Formula  Symmetry  Method  Energy above the convex hull [meV/atom]  Cohesive energy (E_coh) [eV atom⁻¹]  DOS at the Fermi level [per eV per atom]  Sommerfeld constant without mass enhancement [mJ/(mol K²)]  Crystallographic density D_x [g cm⁻³]  SOC-corrected formation energy [eV atom⁻¹]
CoNiRhPt  I-4m2  r²SCAN  0.0  5.22  0.69  6.52  13.34  -0.093